DFT results

With HSE06+D3, we obtain for wurtzite cadmium monosulfide a computed band gap of 2.28 eV. Measurements on it find a band gap of 2.42 eV (hexagonal).
With PET-MAD-S 1.6 (machine-learned potential), we obtain for B<sub>2</sub>AlP<sub>2</sub>As (space group #156) (+2.4% uniaxial deformation along [0001]) a volume of 15.3 Å³/atom.
With GGA-PBEsol, we obtain for MoTiNb (space group #107) a volume of 16.2 Å³/atom.
Calculations on PaO(IO4) (space group Pna21) with r²SCAN yield a static permittivity of 40.2.
With r2SCAN+rVV10, we obtain for TaO2Br (space group Cmcm) (remark: without LO-TO splitting) a top optical phonon of 853 cm-1.
With GGA-PBE, we obtain for AuNa<sub>2</sub>As (space group #63) a density of 5.68 g/cm³, an energy above competing phases of -86 meV/atom and a cohesive energy of 2.54 eV/atom.
Calculations on ReLaC<sub>2</sub> (space group #62) with r²SCAN yield a computed band gap of 0.00 eV.
Calculations on Ba<sub>2</sub>AlTaO<sub>6</sub> (barium aluminum tantalate) (space group #225) with GGA-PBEsol (remark: without LO-TO splitting) yield a top optical phonon of 782 cm-1.